compound & symmetry & theory & remark & result \\
\hline
Cu4 O1 S1 & P-43m & SevenNet-0 (machine-learned potential) & - & volume of the conventional unit cell (Z = 1) 93.70 Å³ \\
Al3 Zn1 Zr2 & R-3m & HISS & - & conventional cell volume (hexagonal axes, Z = 3) 310.3 Å³; volume per atom 17.24 Å³ \\
F21 Pd6 Pt1 Rb7 & R-3 & DFT-r2SCAN & - & unit cell volume (hexagonal axes) 1680 Å³; number of formula units Z 3 \\
B2 LaAg & - & DFT (LDA) & - & conventional cell volume (Z = 1) 50.92 Å³; volume per atom 25.46 Å³ \\
KNa2P & Pmmn & PET-OMat-S (machine-learned potential) & - & unit cell volume 230.1 Å³; number of atoms in the cell 8 \\
Hg1 P8 Rb16 Zn4 & R-3m & DFT-HSE06 & - & unit cell volume (hexagonal axes) 3303 Å³; number of formula units Z 3 \\
Ge3 Pt4 Si1 Zr4 & Pm & HISS & - & cell volume 199.9 Å³; number of atoms in the cell 12 \\
Se1 Sn3 Te2 & P-3m1 & PET-OMat-S (machine-learned potential) & - & unit cell volume 186.4 Å³; number of atoms in the cell 6 \\
C1 Pt4 Ta3 & P4/nmm & DFT-r2SCAN & - & volume of the unit cell 1196 Å³; number of formula units Z 10 \\
Lu1 Os2 Si2 & I4/mmm & PET-OMAD-S (machine-learned potential) & - & unit-cell volume (10 atoms) 160.8 Å³; volume per atom 16.08 Å³ \\
Ta2Nb2Se3S3 & Pm & PET-OMat-S (machine-learned potential) & - & unit cell volume 195.8 Å³; number of formula units Z 1 \\
Ba7Ti(BO3)6 & R-3 & DFT-r2SCAN & - & unit cell volume (hexagonal axes) 1414 Å³; number of atoms in the cell 96 \\
spinel ZnCo2O4 & - & B3LYP & - & volume of the unit cell (Z = 8) 538.7 Å³ \\
CrCu3 & Pm-3m & rVV10 & not the ground state & cell volume V 52.11 Å³; number of formula units Z 1; volume per atom 13.03 Å³ \\
Al1 Fe1 Si2 & Cmcm & PET-OMat-S (machine-learned potential) & - & volume of the conventional unit cell 208.8 Å³; number of atoms in the cell 16 \\
Al1 As3 Ga5 N3 & P31m & PET-MAD-S 1.6 (machine-learned potential) & - & cell volume (12 atoms) 197.7 Å³; volume per atom 16.48 Å³ \\